Computed values

We ran r2SCAN+rVV10 on Ag₅SiTe₆ in C2/m and found that its reflectance at a wavelength of 450 nm is 34 %, its reflectance at a wavelength of 550 nm is 33 %, its reflectance at a wavelength of 633 nm is 43 % and its reflectance at a wavelength of 650 nm is 45 %.
We ran r2SCAN meta-GGA on In₅AgCa₂ in I4/mmm and found that its reflectance at a wavelength of 450 nm is 80 %, its reflectance at a wavelength of 550 nm is 82 %, its reflectance at a wavelength of 633 nm is 82 % and its reflectance at a wavelength of 650 nm is 82 %.
We ran r2SCAN meta-GGA on SnPd₃Sr₂Ge₄ in P4̄m2 and found that its reflectance at a wavelength of 450 nm is 45 %, its reflectance at a wavelength of 550 nm is 52 %, its reflectance at a wavelength of 633 nm is 58 % and its reflectance at a wavelength of 650 nm is 58 %.
When Cu9Ga2Al in P4/mmm is calculated with r2SCAN meta-GGA, the reflectance at a wavelength of 450 nm is 57 %, the reflectance at a wavelength of 550 nm is 56 %, the reflectance at a wavelength of 633 nm is 68 % and the reflectance at a wavelength of 650 nm is 72 %.
When Ga₂Ni₆Tb₃ in Im3̄m is calculated with r2SCAN meta-GGA, the reflectance at a wavelength of 450 nm is 50 %, the reflectance at a wavelength of 550 nm is 66 %, the reflectance at a wavelength of 633 nm is 70 % and the reflectance at a wavelength of 650 nm is 71 %.
We ran r2SCAN meta-GGA on Zn₂CuSc₂ in C2/m and found that its reflectance at a wavelength of 450 nm is 46 %, its reflectance at a wavelength of 550 nm is 52 %, its reflectance at a wavelength of 633 nm is 60 % and its reflectance at a wavelength of 650 nm is 62 %.
When AlAu₄Ca₂Si₃ in P4̄m2 is calculated with r2SCAN meta-GGA, the reflectance at a wavelength of 450 nm is 45 %, the reflectance at a wavelength of 550 nm is 44 %, the reflectance at a wavelength of 633 nm is 50 % and the reflectance at a wavelength of 650 nm is 51 %.
When SnAg₂ in C2/m is calculated with r2SCAN meta-GGA, the reflectance at a wavelength of 450 nm is 71 %, the reflectance at a wavelength of 550 nm is 72 %, the reflectance at a wavelength of 633 nm is 75 % and the reflectance at a wavelength of 650 nm is 76 %.
When LaNi2SnAs in P4/nmm is calculated with r2SCAN meta-GGA, the reflectance at a wavelength of 450 nm is 44 %, the reflectance at a wavelength of 550 nm is 46 %, the reflectance at a wavelength of 633 nm is 51 % and the reflectance at a wavelength of 650 nm is 51 %.
When CuRhTa₂ in P4mm is calculated with r2SCAN meta-GGA, the reflectance at a wavelength of 450 nm is 56 %, the reflectance at a wavelength of 550 nm is 55 %, the reflectance at a wavelength of 633 nm is 47 % and the reflectance at a wavelength of 650 nm is 48 %.
We ran r2SCAN meta-GGA on Sc3MgZr4 in P-1 and found that its reflectance at a wavelength of 450 nm is 55 %, its reflectance at a wavelength of 550 nm is 57 %, its reflectance at a wavelength of 633 nm is 56 % and its reflectance at a wavelength of 650 nm is 56 %.
When RhTi₃N in Pm3̄m is calculated with r2SCAN meta-GGA, the reflectance at a wavelength of 450 nm is 48 %, the reflectance at a wavelength of 550 nm is 53 %, the reflectance at a wavelength of 633 nm is 53 % and the reflectance at a wavelength of 650 nm is 54 %.
When ScPd6Si4 in P-6m2 is calculated with r2SCAN meta-GGA, the reflectance at a wavelength of 450 nm is 49 %, the reflectance at a wavelength of 550 nm is 45 %, the reflectance at a wavelength of 633 nm is 49 % and the reflectance at a wavelength of 650 nm is 50 %.
We ran r2SCAN meta-GGA on Sr2PdZn3Ga4 in P-4m2 and found that its reflectance at a wavelength of 450 nm is 50 %, its reflectance at a wavelength of 550 nm is 63 %, its reflectance at a wavelength of 633 nm is 70 % and its reflectance at a wavelength of 650 nm is 71 %.
We ran r2SCAN meta-GGA on ScAu5 in P-62m and found that its reflectance at a wavelength of 450 nm is 45 %, its reflectance at a wavelength of 550 nm is 46 %, its reflectance at a wavelength of 633 nm is 47 % and its reflectance at a wavelength of 650 nm is 48 %.
When Ga₃AgY in I4mm is calculated with r2SCAN meta-GGA, the reflectance at a wavelength of 450 nm is 61 %, the reflectance at a wavelength of 550 nm is 62 %, the reflectance at a wavelength of 633 nm is 64 % and the reflectance at a wavelength of 650 nm is 63 %.